- hexagonal intermetallic BaCuSn in P-6m2: DFT-r2SCAN mass density 5.860 g cm⁻³, mean nearest-neighbour distance 2.953 Å, unit-cell parameter a 4.498 Å, unit-cell edge length c 5.169 Å, avg. NN distance at the Cu site (3 neighbors) 2.597 Å
- a-ZnInGeSiOx (Zn:In:Ge:Si = 65:14:13:8): r²SCAN+rVV10 (remark: a learned potential made the glass) ρ 5.376 g cm⁻³, Young's modulus 94.630 GPa, ⟨CN_cation⟩ 4.419, average nearest-neighbor bond length 1.963 Å, energy of formation -1.786 eV per atom
- hexagonal VS (vanadium sulfide) in P63/mmc: DFT-r2SCAN mass density 4.40 g cm⁻³, energy relative to competing phases -101 meV/atom, energy of cohesion 5.13 eV per atom [measured: density = 4.89 g/cm³ (hexagonal, theoretical density)]
- hexagonal ordered W0.75Mo0.25S2 in P-6m2: r²SCAN+rVV10 mass density 6.91 g cm⁻³, energy relative to competing phases 0 meV/atom, energy of cohesion 5.59 eV per atom
- HfTi5N5 in C2/m: DFT-r2SCAN mass density 6.84 g cm⁻³, energy relative to competing phases 36 meV/atom, energy of cohesion 6.69 eV per atom, N(E_F) 0.50 per eV per atom
- TiNb2V9B8C4 in Cmmm: DFT-r2SCAN mass density 5.95 g cm⁻³, energy of cohesion 6.62 eV per atom, N(E_F) 0.538 per eV per atom
- a-Ge–As–Te–S (14 at.% Ge, 45 at.% As, 17.6 at.% Te and 23.4 at.% S): a learned potential ρ 4.236 g cm⁻³, number density 34.536 atoms/nm³, mean coordination number ⟨r⟩ 2.761
- amorphous silicon zinc oxide (Zn/(Si+Zn) = 0.11): r²SCAN+rVV10 (remark: a learned potential made the glass) ρ 2.412 g cm⁻³, Young's modulus 56.206 GPa, ⟨CN_cation⟩ 3.908, average nearest-neighbor bond length 1.645 Å, energy of formation -2.839 eV per atom
- amorphous Si90Zr10 oxynitride with 20% N: r²SCAN+rVV10 (remark: a learned potential made the glass) ρ 2.733 g cm⁻³, Young's modulus 95.322 GPa, ⟨CN_cation⟩ 4.117, average nearest-neighbor bond length 1.705 Å, energy of formation -2.552 eV per atom
- cubic ordered Ba1.75Sr0.25BiAlO6 in P-43m: DFT-r2SCAN mass density 7.41 g cm⁻³, energy relative to competing phases 43 meV/atom, energy of cohesion 5.14 eV per atom
- orthorhombic intermetallic CsSnBi in C2221: DFT-r2SCAN mass density 5.84 g cm⁻³, energy relative to competing phases -11 meV/atom, energy of cohesion 2.46 eV per atom
- Mg2HgZn2Se5 in I-4m2: r²SCAN+rVV10 mass density 5.13 g cm⁻³, energy relative to competing phases 29 meV/atom, energy of cohesion 3.07 eV per atom
- orthorhombic ordered Ta0.5Nb0.5 in Cmmm: DFT-r2SCAN mass density 12.60 g cm⁻³, energy relative to competing phases 9 meV/atom, energy of cohesion 7.19 eV per atom, N(E_F) 1.34 per eV per atom
- tetragonal Rb2Ba4Ti2O9 (rubidium barium titanium oxide) in I4/m: DFT-r2SCAN mass density 4.90 g cm⁻³, energy relative to competing phases 30 meV/atom, energy of cohesion 5.54 eV per atom
- a-ZnMgGaInOx (Zn:Mg:Ga:In = 60:21:11:8): r²SCAN+rVV10 (remark: a learned potential made the glass) ρ 5.084 g cm⁻³, Young's modulus 102.331 GPa, ⟨CN_cation⟩ 4.329, average nearest-neighbor bond length 1.990 Å, energy of formation -1.884 eV per atom
- tetragonal AsBaCuF in P4/nmm: DFT-r2SCAN mass density 5.997 g cm⁻³, mean nearest-neighbour distance 2.542 Å, unit-cell parameter a 4.252 Å, unit-cell edge length c 9.028 Å, avg. NN distance at the Ba site (4 neighbors) 2.636 Å
- a-GeSbTe (atomic ratio Ge:Sb:Te = 50:20:30): r²SCAN+rVV10 (remark: a learned potential made the glass) ρ 5.57 g cm⁻³
- orthorhombic intermetallic Ta2Nb2Ni2Pt3 in Cmmm: DFT-r2SCAN mass density 15.34 g cm⁻³, energy relative to competing phases 32 meV/atom, energy of cohesion 6.68 eV per atom, N(E_F) 0.62 per eV per atom
- tetragonal ordered InSb0.5P0.5 in P-4m2: DFT-r2SCAN mass density 5.25 g cm⁻³, energy relative to competing phases 54 meV/atom, energy of cohesion 2.94 eV per atom
- orthorhombic BaCaSb3 (barium calcium antimonide) in Pnna: r²SCAN+rVV10 mass density 5.50 g cm⁻³, energy relative to competing phases 46 meV/atom, energy of cohesion 3.50 eV per atom, N(E_F) 0.27 per eV per atom
- amorphous Ti74Nb21Ge5 oxide: r²SCAN+rVV10 (remark: a learned potential made the glass) ρ 4.008 g cm⁻³, Young's modulus 109.866 GPa, ⟨CN_cation⟩ 5.526, average nearest-neighbor bond length 1.930 Å, energy of formation -3.101 eV per atom
- a-Ge–Sb–Te–Se (20 at.% Ge, 38 at.% Sb, 23 at.% Te and 19 at.% Se): r²SCAN+rVV10 (remark: a learned potential made the glass) ρ 5.61 g cm⁻³
- Ba2LaCu3O7 in Pmmm: r²SCAN+rVV10 mass density 6.72 g cm⁻³, energy relative to competing phases -1 meV/atom, energy of cohesion 5.24 eV per atom, N(E_F) 0.22 per eV per atom
- trigonal Ti2V4O9 (titanium vanadium oxide) in P-3c1: r²SCAN+U mass density 4.77 g cm⁻³, energy relative to competing phases -10 meV/atom
- K7Sc15S18 in P-3: r²SCAN+rVV10 mass density 2.56 g cm⁻³, energy relative to competing phases 38 meV/atom, energy of cohesion 5.00 eV per atom, N(E_F) 0.46 per eV per atom
- Ba3P4 in Fdd2: DFT-r2SCAN mass density 4.18 g cm⁻³, energy relative to competing phases -34 meV/atom, energy of cohesion 3.98 eV per atom
- rhombohedral Y2SnSe (yttrium tin selenide) in R-3m: DFT-PBEsol mass density 5.994 g cm⁻³, mean nearest-neighbour distance 2.942 Å, unit-cell parameter a 4.152 Å, unit-cell edge length c 20.90 Å, avg. NN distance at the Y site (6 neighbors) 2.964 Å
- tetragonal intermetallic Sr2Ca2Zn in I4/mmm: DFT-r2SCAN mass density 2.67 g cm⁻³
- monoclinic FeLaMnO6Sr in Cm: r²SCAN+U mass density 6.21 g cm⁻³
- tetragonal AlCa2FO4Sr in I4/mcm: DFT-r2SCAN mass density 4.07 g cm⁻³, energy relative to competing phases 4 meV/atom, energy of cohesion 5.85 eV per atom
- orthorhombic SnTe (tin telluride) in Pnma: r²SCAN+rVV10 mass density 6.32 g cm⁻³, energy relative to competing phases 14 meV/atom, energy of cohesion 3.22 eV per atom [measured: SnTe (Fm-3m): cohesive energy = 568 kJ/mol (heats of formation); SnTe (NaCl type, Fm-3m): density = 6.43 g/cm³]
- Ca4Ni3C4N in C2/m: DFT-r2SCAN mass density 3.60 g cm⁻³, energy relative to competing phases 53 meV/atom, energy of cohesion 5.15 eV per atom, N(E_F) 0.31 per eV per atom